[r²SCAN+rVV10] ScHg₂Sn in Cmcm: calculated VBM–CBM gap = 0.00 eV